| formula | space group | system | method | remark | result |
|---|---|---|---|---|---|
| orthorhombic CuMgO2 | Cmme, no. 67 | - | HSE06 | - | high-frequency dielectric constant ε<sub>∞</sub> 4.70; index of refraction (n) 2.17; birefringence δ 0.237; electronic zero-frequency reflectivity R(0) 0.136; α<sub>e</sub> 4.97 Å³ per formula unit |
| calcium magnesium antimonide Ca<sub>2</sub>MgSb<sub>2</sub> | #36 | at 600 K | r2SCAN+rVV10 | - | cubic anharmonicity of the forces at classical thermal amplitudes as a percentage of the harmonic term 26; four-phonon share of heat-carrying phonon scattering in per cent 22; percent of lattice heat conduction due to interband phonon tunneling 19 |
| calcium digermanide/F-terminated diamond (110) metal-semiconductor junction | - | - | r²SCAN | - | areal energy density of the interface -7.44 J/m² |
| intermetallic MoPt<sub>3</sub> (110) surface | #47 | 6.8 Å film | HSEsol | doubtful: it includes the strain energy of another functional's geometry | surface energy per unit area 2.30 J/m² |